First-principles data

DFT (PBE) predicts that CaGa₂GeTe (#186) has a unit-cell volume of 271.9 Å³ and a number of formula units Z of 2.

rVV10 gives AlGa₃Sn₄Te₄ (aluminum gallium tin telluride) (#6) a unit-cell volume of 405.0 Å³ and a number of formula units Z of 1.

HSE06 hybrid DFT gives chalcopyrite CdGeAs₂ a unit-cell volume of 405.0 Å³, a number of formula units Z of 4 and a volume per atom of 25.31 Å³.

DFT (PBEsol) predicts that BaCaAlAu₂ intermetallic (#119) has a unit-cell volume (Z = 2) of 256.2 Å³.

DFT (PBEsol) gives antifluorite Mg₂Sn (#225) a unit-cell volume (Z = 4) of 305.4 Å³.

r²SCAN+rVV10 predicts that Ag₂TiNbS₄ (silver titanium niobium sulfide) (#143) has a unit-cell volume of 1336 Å³ and a number of formula units Z of 9.

r2SCAN meta-GGA predicts that Y2Ru2I (R-3m) has a unit-cell volume (hexagonal axes) of 394.3 Å³ and a number of formula units Z of 3.

revPBE predicts that Pd3Li (Pm-3m) has a unit-cell volume (Z = 1) of 59.86 Å³ and a volume per atom of 14.96 Å³.